First-principles data

ordered Mg0.75Zn0.25Pt [I4/mmm, tetragonal]; PET-OMAD-S (machine-learned potential); lowest zone-centre optic mode frequency (negative when imaginary): 78.15 cm⁻¹
Cd2SSe [I41/amd], at 2 GPa; HSE06; lowest zone-centre optic mode frequency (negative when imaginary): 48.72 cm⁻¹
hexagonal tungsten carbide, +1.6% uniaxial deformation along [0001]; r2SCAN; lowest zone-centre optic mode frequency (negative when imaginary): 534.5 cm⁻¹
Ge2 Os3 Sc3 Si1 [P-62m, hexagonal]; PBEsol; lowest zone-centre optic mode frequency (negative when imaginary): 127.5 cm⁻¹; phonon-limited basal-plane resistivity at 300 K: 336.7 μΩ·cm; phonon-limited electrical resistivity ρc at 300 K: 46.70 μΩ·cm; e-ph coupling constant: 0.460; electron MFP at 300 K: 3.231 nm
As1 N1 O1 [P32, trigonal], constrained to the PNO lattice; r2SCAN; lowest zone-centre optic mode frequency (negative when imaginary): 146.4 cm⁻¹; relative permittivity εr (electronic contribution, averaged over directions): 4.327; static refractive index n(0) averaged over directions: 2.080; optical anisotropy Δn (ne − no): 0.037
KNO2 (potassium nitrite) [C2, monoclinic]; PBEsol; lowest zone-centre optic mode frequency (negative when imaginary): 70.06 cm⁻¹; relative permittivity εr (electronic contribution, averaged over directions): 2.157; static refractive index n(0) averaged over directions: 1.469; vs experiment: KNO2 (R-3m): refractive index 1.466 (at 589 nm, in the basal plane)
Fe5 Ga1 [Cmmm, orthorhombic], (001) biaxial strain, ε = +1.6%; PBEsol; lowest zone-centre optic mode frequency (negative when imaginary): 83.24 cm⁻¹
Hg1 Se6 Zn5 [P3m1, trigonal]; PBEsol; lowest zone-centre optic mode frequency (negative when imaginary): 20.43 cm⁻¹; orientation-averaged phonon thermal conductivity at 300 K: 2.339 W/mK; κph(300 K) perpendicular to the c axis: 3.129 W/mK; average lattice thermal conductivity of the isotopically pure crystal at 300 K: 2.418 W/mK
Ba1 Fe1 La2 [R3m, rhombohedral]; PBEsol; lowest zone-centre optic mode frequency (negative when imaginary): -88.23 cm⁻¹
Al3 As2 Bi5 In4 [R3m, rhombohedral], constrained to the In4Al3As2Sb5 lattice; r2SCAN; lowest zone-centre optic mode frequency (negative when imaginary): 14.12 cm⁻¹
B19 WIr, (100) biaxial strain, ε = -0.75%; PET-OMat-S (machine-learned potential); lowest zone-centre optic mode frequency (negative when imaginary): 95.53 cm⁻¹
MoP (molybdenum phosphide) [I41md, tetragonal]; PET-OMat-S (machine-learned potential); lowest zone-centre optic mode frequency (negative when imaginary): 149.0 cm⁻¹
Ag3 Cr1 Se4 [P-43m, cubic]; PET-OMat-S (machine-learned potential); lowest zone-centre optic mode frequency (negative when imaginary): 29.37 cm⁻¹
HfV3P2 [I4mm]; PBEsol; lowest zone-centre optic mode frequency (negative when imaginary): 127.5 cm⁻¹
Hf1 Mg3 Y2 [P4/mmm, tetragonal]; PET-OMAD-S (machine-learned potential); lowest zone-centre optic mode frequency (negative when imaginary): 80.04 cm⁻¹
Mg2 Se4 Si1 [Fd-3m, cubic]; PBEsol; lowest zone-centre optic mode frequency (negative when imaginary): 63.75 cm⁻¹
Ti6N [P-31m]; PET-OMat-S (machine-learned potential); lowest zone-centre optic mode frequency (negative when imaginary): 163.0 cm⁻¹
Ag1 Ge2 Ir1 Sr1 [I-4m2, tetragonal]; PET-OMat-S (machine-learned potential); lowest zone-centre optic mode frequency (negative when imaginary): 65.64 cm⁻¹
Bi1 Ga2 Sr1 [P4/mmm, tetragonal], constrained to the SrSn2Bi lattice; PBEsol; lowest zone-centre optic mode frequency (negative when imaginary): -61.63 cm⁻¹
FrBiN2 [Fd-3m], on the lattice of FrNbN2; LDA+SOC; lowest zone-centre optic mode frequency (negative when imaginary): -340.5 cm⁻¹
Ag3 Au1 Sr4 [Pmm2, orthorhombic]; PBEsol (remark: doubtful: it relaxed to a cell whose proportions differ from the given one's by over 8%); lowest zone-centre optic mode frequency (negative when imaginary): 37.41 cm⁻¹
inverse Heusler Mn2RuSn; HSE06; lowest zone-centre optic mode frequency (negative when imaginary): 143.1 cm⁻¹
Ni2AlGa [P4/mmm], on the lattice of Pd2AlGa; PET-OMat-S (machine-learned potential); lowest zone-centre optic mode frequency (negative when imaginary): 61.31 cm⁻¹
Mo1 S4 Te4 W3 [P3m1, trigonal]; PET-OMAD-S+D3(BJ) (machine-learned potential); lowest zone-centre optic mode frequency (negative when imaginary): 20.88 cm⁻¹